Calculated properties

- MnAu4 [C2/m, no. 12]: HSE06 hybrid DFT (remark: not the ground state) cell volume (Z = 2) 173.4 Å³
- Na4BeAs2 [R-3m]: r²SCAN+rVV10 volume of the conventional unit cell (hexagonal axes) 518.9 Å³, number of atoms in the cell 21
- Y2AuSn3 [Fmmm]: r2SCAN meta-GGA cell volume (Z = 8) 1233 Å³, volume per atom 25.68 Å³
- hexagonal close-packed Y: vdW-DF-cx unit cell volume 63.06 Å³, number of atoms in the cell 2
- TiV3In2C2 [P3m1, no. 156]: DFT (PBEsol) volume of the conventional unit cell (8 atoms) 106.6 Å³
- CrV3MoO12 [C2, no. 5]: r²SCAN+U cell volume 799.0 Å³, number of formula units Z 4
- Zn3HgS3Se [Amm2, no. 38]: r2SCAN meta-GGA unit cell volume 349.5 Å³, number of formula units Z 2
- D022 HfAl3 [I4/mmm]: r2SCAN meta-GGA cell volume V 136.2 Å³, number of formula units Z 2
- Li5AlH8 [Cmmm, no. 65]: r2SCAN meta-GGA cell volume (28 atoms) 254.0 Å³
- Co2B [I4/mcm, no. 140]: MACE-MPA-0 (a learned potential that was trained on PBE), at its own relaxed structure and not DFT's unit cell volume (12 atoms) 103.6 Å³
- K2BaSb2O7 [I4/mmm, no. 139]: r2SCAN meta-GGA volume of the conventional unit cell (Z = 2) 352.3 Å³
- Ag2AlBS4 [I-4, no. 82]: r²SCAN+rVV10 cell volume 294.7 Å³, number of formula units Z 2
- BiZn32Ta15O72 [P3]: r2SCAN meta-GGA volume of the conventional unit cell (Z = 1) 1316 Å³
- CaLa2Ru [R3m, no. 160]: r2SCAN meta-GGA volume of the conventional unit cell (hexagonal axes) 430.8 Å³, number of formula units Z 3
- Hf2IrCo3 [R-3m]: DFT (PBEsol) (remark: doubtful: it relaxed to a cell whose proportions differ from the given one's by over 8%) volume of the unit cell (hexagonal axes, 18 atoms) 248.6 Å³
- fluorite CdF2 [Fm-3m]: r²SCAN0 unit cell volume 154.0 Å³, number of atoms in the cell 12
- Tb12P3Se10 [R3, no. 146]: r2SCAN meta-GGA unit cell volume (hexagonal axes) 1847 Å³, number of formula units Z 3, volume per atom 24.63 Å³
- TiCr5Ga2 [P-4m2, no. 115]: r2SCAN meta-GGA volume of the unit cell (8 atoms) 99.09 Å³
- Mg2BeS2Te [Cmc21, no. 36]: DFT (PBEsol) unit-cell volume (24 atoms) 535.8 Å³
- MgS [F-43m, no. 216]: r²SCAN+D4 cell volume V 179.8 Å³, number of formula units Z 4, volume per atom 22.47 Å³
- orthorhombic tridymite (SiO2) [C2221]: RPBE cell volume V 359.0 Å³, number of formula units Z 8
- RuTeSe [Pmn21, no. 31]: MACE-MPA-0 (machine-learned potential) unit-cell volume (6 atoms) 126.9 Å³
- Rb2Pd3S4 [Fmmm, no. 69]: HSEsol unit cell volume (36 atoms) 875.2 Å³, volume per atom 24.31 Å³
- HfW2Se8 [P-3m1, no. 164]: PET-OMAD-S+D3(BJ) (machine-learned potential) cell volume 286.8 Å³, number of formula units Z 1